compound  space group  functional  remark  result
monoclinic Al2PAs  Cm  DFT (PBE)  -  cell volume 532.9 Å³; number of formula units Z 6
monoclinic Cs2HgBr4  P21  DFT (PBEsol)  -  unit cell volume 556.1 Å³; number of atoms in the cell 14
monoclinic CdGePAs  C2  DFT (PBEsol)  -  conventional cell volume 376.1 Å³; number of formula units Z 4
monoclinic In5Cl3I2  C2/m  DFT (PBEsol)  doubtful: it relaxed to a cell whose proportions differ from the given one's by over 8%  unit cell volume (20 atoms) 664.2 Å³
KLiZnTe2  Cm  vdW-DF-C09  -  volume of the conventional unit cell (10 atoms) 288.5 Å³
trigonal AsTeI  P3m1  r2SCAN+rVV10  -  unit-cell volume 96.03 Å³; number of formula units Z 1
cubic ZnS  -  revPBE  -  unit cell volume 165.7 Å³; number of atoms in the cell 8
Sr2ZrO2S2  I4/mmm  DFT-LDA  -  unit cell volume 255.9 Å³; number of atoms in the cell 14; volume per atom 18.28 Å³
cubic BaSrZrNbO6  F-43m  DFT (r2SCAN)  -  unit-cell volume 560.4 Å³; number of formula units Z 4
tetragonal PtPd3  I4/mmm  PET-OMAD-S (machine-learned potential)  -  unit cell volume 116.9 Å³; number of atoms in the cell 8
tetragonal Ag2ZnSiTe4  I-42m  r2SCAN+rVV10  -  volume of the unit cell 471.7 Å³; number of formula units Z 2
tetragonal DyIrInGa4  P4/mmm  DFT (PBEsol)  -  cell volume 129.4 Å³; number of formula units Z 1
monoclinic CaLaMnNbO6  Pc  r2SCAN+U  -  conventional cell volume (Z = 2) 276.0 Å³; volume per atom 13.80 Å³
NbTiS4  Pmn21  DFT (r2SCAN)  -  unit cell volume 233.6 Å³; number of atoms in the cell 12; volume per atom 19.46 Å³
monoclinic BeAl6O10  P21/c  r2SCAN+D4  -  unit-cell volume 1170 Å³; number of formula units Z 8; volume per atom 8.600 Å³
monoclinic Nb2V3Mo6  C2/m  DFT (r2SCAN)  -  unit cell volume (Z = 2) 337.9 Å³
LaMnSiF  P4/nmm  DFT (r2SCAN)  -  cell volume V 146.1 Å³; number of formula units Z 2
trigonal La3InAl2H18  P-3  r2SCANh  -  cell volume 238.3 Å³; number of formula units Z 1
monoclinic V2O5  C2/m  r2SCAN+U  -  unit-cell volume (14 atoms) 178.9 Å³; volume per atom 12.78 Å³
tetragonal Ti2PdNi3Al2  P-4m2  DFT (r2SCAN)  -  cell volume 105.2 Å³; number of atoms in the cell 8
rhombohedral ZnSnO3  R-3c  DFT (r2SCAN)  -  volume of the conventional unit cell (hexagonal axes, 30 atoms) 344.0 Å³
triclinic Li2C2O4  P-1  DFT (r2SCAN)  -  unit cell volume (Z = 1) 78.16 Å³
BaCo4Sb12 skutterudite  -  DFT (r2SCAN)  -  conventional cell volume 781.0 Å³; number of atoms in the cell 34
TiCu  R-3m  DFT (PBE)  -  unit cell volume (hexagonal axes, Z = 3) 87.38 Å³